We ran the study of a defect in DD-RSH-CAM (with r2SCAN+rVV10's lattice and size correction) on interstitial H in In7GaP8 in F-43m and found that its DD-RSH-CAM donor transition level below the conduction band minimum is 0.15 eV, its E_A − E_VBM of the defect (DD-RSH-CAM) is 1.31 eV, its DD-RSH-CAM depth of the defect's deepest level from the nearer band edge is 0.15 eV and its H⁺ interstitial formation energy for E_F at the top of the valence band (DD-RSH-CAM, chemical potential set by H2 gas) is 0.81 eV. When Li_Zn in Zn3Se2S in Cc is calculated with the study of a defect in DD-RSH-CAM (with r2SCAN+rVV10's lattice and size correction), the DD-RSH-CAM donor transition level below the conduction band minimum is 3.01 eV, the E_A − E_VBM of the defect (DD-RSH-CAM) is 0.38 eV and the DD-RSH-CAM depth of the defect's deepest level from the nearer band edge is 0.38 eV. We ran the study of a defect in DD-RSH-CAM (with r2SCAN's lattice and size correction) on interstitial Li in alpha-ZnP2 in P43212 and found that its DD-RSH-CAM donor transition level below the conduction band minimum is 0.20 eV and its DD-RSH-CAM depth of the defect's deepest level from the nearer band edge is 0.20 eV. We ran the study of a defect in DD-RSH-CAM (with r2SCAN's lattice and size correction) on In_Si in Zn2SiO4 phase IV and found that its DD-RSH-CAM donor transition level below the conduction band minimum is 4.05 eV, its E_A − E_VBM of the defect (DD-RSH-CAM) is 3.06 eV and its DD-RSH-CAM depth of the defect's deepest level from the nearer band edge is 3.06 eV.